## RuPS (#14), (001) facet, outermost layer P, subsurface S, from the bulk band edges
HSE06 hybrid DFT results
surface ionization energy: 5.93 eV

## CeAcSbO₂ (#107)
r2SCAN meta-GGA results
log moment slope with log volume: 2.58
hydrostatic bulk modulus: 54.7 GPa

## LiPrO₂ (#14)
HSE06 hybrid DFT results
remark: 4f levels left out
calculated band gap: 4.96 eV

## ScTiTa2C4 (P2/m)
r2SCAN meta-GGA results
states at the Fermi level per eV per atom of its element (Sc 3d): 0.14
states at the Fermi level per eV per atom of its element (Ti 3d): 0.36
states at the Fermi level per eV per atom of its element (Ta 5d): 0.26
states at the Fermi level per eV per atom of its element (C 2p): 0.14

## HfTi₂Te₆ (#162)
rev-vdW-DF2 results
density of states within about 0.2 eV of the Fermi level: 0.473 states/eV per atom

## Zn₄Be₃S₆Se (#160)
DFT (PBEsol) results
remark: doubtful
mean electron mass: 0.42 electron masses

## Sr₂NbN₃ (#15), holes
r2SCAN with spin–orbit coupling results
highest power factor over relaxation time (300 K): 10 ×10¹⁰ W/(m K² s)
highest power factor over relaxation time (600 K): 16 ×10¹⁰ W/(m K² s)
highest power factor over relaxation time (900 K): 19 ×10¹⁰ W/(m K² s)

## baddeleyite TiO₂, (001) facet, outermost layer O, subsurface O and Ti, from the bulk band edges
HSE06 hybrid DFT results
surface electron affinity: 4.74 eV
lab value: TiO2 (rutile, P42/mnm): surface electron affinity 4 eV (single crystal, derived from Au barrier height, assuming effective mass 9 m0, Au Schottky barrier)

## V₅Fe₁₀Ga₄Ge (#87)
r2SCAN meta-GGA results
energy of formation: -0.16 eV per atom

## C₁₂H₄F₄I₂N₂ (#2)
r2SCAN+rVV10 results
electron density of states mass: 5.4 m_e
effective density of conduction states at 300 K: 3.1e+20 per cm³
distance to the next conduction band: 0.00 eV
hole mass: 6.2 m_e
hole density of states mass: 3.7 m_e
effective density of valence states at 300 K: 1.8e+20 per cm³

## VPt₄Si₅ (#156)
DFT (PBEsol) results
volume: 15.9 Å³ per atom

## SrCu2O2 (I41/amd), Mg on Cu's site
r2SCAN with HSE06 band edges results
remark: further charges may be stable
transition level above valence band (+1/-1): 2.59 eV
transition level below conduction band (+1/-1): 0.60 eV

## SrPd₂S₄ (#11)
r2SCAN meta-GGA results
remark: without LO-TO splitting
top optical phonon: 467 cm⁻¹

## NbCo₂Ru (#123)
r2SCAN meta-GGA results
mean interband ε2 from 800 to 2500 nm: 41

## Fe4Ge (I4/m), (110) surface, 4.4 Å film
r2SCAN meta-GGA results
work function: 4.17 eV

## BaFe₂Se₃ (#6), (100) facet, outermost layer Se, subsurface Ba, Se and 2 Fe, from the bulk band edges
HSE06 hybrid DFT results
surface ionization energy: 5.29 eV

## kyawthuite (BiSbO4) (C2/c), Cr on Sb's site, in the growth that favours it most
r2SCAN with HSE06 band edges results
formation energy with Fermi level at valence band top (charge +2): -0.40 eV
formation energy with Fermi level at valence band top (charge +1): 0.45 eV
formation energy with Fermi level at valence band top (charge 0): 1.86 eV
formation energy with Fermi level at valence band top (charge -1): 3.64 eV
formation energy with Fermi level at valence band top (charge -2): 6.03 eV

## ordered Ta₀.₅Nb₀.₅N (#44), -3% (001) biaxial strain
GW (G0W0 from PBE) results
calculated band gap: 0.48 eV

## CaC2O4 (Pmna)
r2SCAN meta-GGA results
vibrational free energy (50 K): 110 meV/atom
vibrational free energy (100 K): 109 meV/atom
vibrational free energy (200 K): 100 meV/atom
vibrational free energy (298 K): 85 meV/atom
vibrational free energy (600 K): 10 meV/atom
vibrational free energy (1000 K): -138 meV/atom

## infinite-layer LaNiO₂
r2SCAN+U results
mean on site force constant (La): 127 N/m
mean on site force constant (Ni): 180 N/m
mean on site force constant (O): 128 N/m

## Y4CSeS2 (P2/m)
r2SCAN meta-GGA results
permittivity at 633 nm (ε1): 1.6
permittivity at 633 nm (ε2): 3.8

## CrNiRuAl (#216)
r2SCAN meta-GGA results
states at the Fermi level per eV per atom of its element (Cr 3d): 0.90
states at the Fermi level per eV per atom of its element (Ni 3d): 0.089
states at the Fermi level per eV per atom of its element (Ru 4d): 0.66
states at the Fermi level per eV per atom of its element (Al 3p): 0.11

## Tl₂AgNpBr₈ (#10)
r2SCAN+rVV10 results
cohesive energy: 3.07 eV/atom
density: 5.70 g/cm³
formation energy with spin-orbit coupling: -0.973 eV/atom

## Na₂Li₂CoTeO₆ (#5)
r2SCAN+U results
Curie Weiss temperature: -2.4 K